## V-phase Nb4Ni4Si7
DFT (r2SCAN) results
density: 6.80 g/cm³
energy above competing phases: -9 meV/atom
cohesive energy: 5.79 eV/atom
states at Fermi level: 0.43 per eV per atom

## Ag2 La6 Pd1 (space group Amm2, orthorhombic)
DFT (r2SCAN) results
density: 6.98 g/cm³

## Ag4 In3 Li1 (space group P-1, triclinic)
DFT (r2SCAN) results
density: 8.57 g/cm³
energy above competing phases: 22 meV/atom
cohesive energy: 2.65 eV/atom
states at Fermi level: 0.23 per eV per atom

## amorphous Al61Ta28Si11 oxide
a learned potential results
density: 4.408 g/cm³
number density: 75.563 atoms/nm³
mean coordination of the cations: 4.670

## As1 Ba1 Ga1 O1 (space group Cmcm, orthorhombic)
r2SCAN+rVV10 results
density: 5.93 g/cm³
energy above competing phases: 91 meV/atom
cohesive energy: 4.48 eV/atom

## Mn1 O6 Sn1 V1 (space group P312, trigonal)
r2SCAN+U+rVV10 results
density: 5.80 g/cm³
energy above competing phases: 64 meV/atom

## triclinic copper tungstate (space group P-1, triclinic)
r2SCAN+U results
density: 7.73 g/cm³
energy above competing phases: -7 meV/atom
expt.: density 7.5 g/cm³ (298 K)

## Ga2 Ni3 Zr1 (space group P6_3/mmc, hexagonal)
DFT (r2SCAN) results
density: 8.30 g/cm³
energy above competing phases: 1 meV/atom
cohesive energy: 4.76 eV/atom
states at Fermi level: 0.52 per eV per atom

## P1 Se1 Si1 (space group Pnna, orthorhombic)
r2SCAN+rVV10 results
density: 3.29 g/cm³
energy above competing phases: 19 meV/atom
cohesive energy: 4.01 eV/atom

## Ag1 Pt1 Se2 (space group C2/m, monoclinic)
r2SCAN+rVV10 results
density: 9.49 g/cm³
energy above competing phases: 26 meV/atom
cohesive energy: 3.98 eV/atom
states at Fermi level: 0.16 per eV per atom

## Ge4 S3 Se1 (space group I4/mmm, tetragonal)
DFT (r2SCAN) results
density: 4.763 g/cm³
mean distance to the nearest neighbour: 2.701 Å
lattice constant a: 5.458 Å
lattice constant c: 10.90 Å
mean distance from the Ge site to its 6 nearest neighbours: 2.728 Å

## Ag1 Mg1 Sc1 (space group Pnma, orthorhombic)
DFT (r2SCAN) results
density: 4.83 g/cm³
cohesive energy: 3.09 eV/atom
states at Fermi level: 0.564 per eV per atom

## C4 Ga1 Nb6 (space group Cmcm, orthorhombic)
DFT (r2SCAN) results
density: 7.85 g/cm³
energy above competing phases: 19 meV/atom
cohesive energy: 7.18 eV/atom
states at Fermi level: 0.35 per eV per atom

## P2 Sr1 Tl2 (space group P6_3/mmc, hexagonal)
DFT (r2SCAN) results
density: 6.644 g/cm³
mean distance to the nearest neighbour: 2.786 Å
lattice constant a: 4.229 Å
lattice constant c: 18.02 Å
mean distance from the Tl site to its 4 nearest neighbours: 2.745 Å

## WAl2As4 (space group P1)
r2SCAN+rVV10 results
density: 6.20 g/cm³
energy above competing phases: 104 meV/atom
cohesive energy: 4.30 eV/atom
states at Fermi level: 0.19 per eV per atom

## Au1 V1 (space group Cmmm, orthorhombic)
DFT (r2SCAN) results
density: 13.44 g/cm³
mean distance to the nearest neighbour: 2.526 Å
lattice constant a: 6.274 Å
lattice constant b: 7.159 Å
lattice constant c: 2.729 Å
mean distance from the Au site to its 13 nearest neighbours: 2.856 Å

## Cs3 F3 O3 W1 (space group R3, rhombohedral)
DFT (r2SCAN) results
density: 5.279 g/cm³
mean distance to the nearest neighbour: 2.242 Å
lattice constant a: 6.748 Å
lattice constant c: 16.45 Å
mean distance from the Cs site to its 6 nearest neighbours: 3.063 Å

## Hg1 O5 P1 Rb3 (space group Cm, monoclinic)
DFT (r2SCAN) results
density: 3.89 g/cm³
energy above competing phases: 117 meV/atom
cohesive energy: 3.88 eV/atom

## Ba1 P2 Ti1 (space group C2/c, monoclinic)
DFT (r2SCAN) results
density: 3.68 g/cm³
energy above competing phases: 178 meV/atom
cohesive energy: 4.48 eV/atom

## Cu1 Ga2 Li1 Te4 (space group I-42m, tetragonal)
DFT (r2SCAN) results
density: 5.279 g/cm³
mean distance to the nearest neighbour: 2.606 Å
lattice constant a: 6.046 Å
lattice constant c: 12.40 Å
mean distance from the Li site to its 4 nearest neighbours: 2.676 Å

## FeTe (iron telluride) (space group Cmme, orthorhombic)
r2SCAN+rVV10 results
density: 6.06 g/cm³
energy above competing phases: -26 meV/atom
cohesive energy: 3.82 eV/atom
expt.: FeTe (P4/nmm): cohesive energy 650 kJ/mol (heats of formation); FeTe (tetragonal, P4/nmm): density 6.8 g/cm³ (298 K)

## CaLaAg4 (space group Imm2)
DFT (r2SCAN) results
density: 7.11 g/cm³
energy above competing phases: 0 meV/atom
cohesive energy: 3.21 eV/atom
states at Fermi level: 0.57 per eV per atom

## KTl2MoF6 (space group Fm-3m)
r2SCAN+U results
density: 5.88 g/cm³
expt.: density 6 g/cm³ (elpasolite, powder)

## a-Ge23In17Se60
r2SCAN+rVV10 results
remark: a learned potential made the glass
density: 4.90 g/cm³